Computed values

low-temperature LaIr2Si2
functional: r2SCAN
permittivity at 633 nm (ε1): 7.0
permittivity at 633 nm (ε2): 14

Ca3In4Sn in No. 63
functional: r2SCAN
permittivity at 633 nm (ε1): 3.1
permittivity at 633 nm (ε2): 28

Zr5O2N5 in No. 12
functional: r2SCAN
permittivity at 633 nm (ε1): 5.8
permittivity at 633 nm (ε2): 3.4

disilver telluride in No. 19
functional: r2SCAN
permittivity at 633 nm (ε1): 18
permittivity at 633 nm (ε2): 17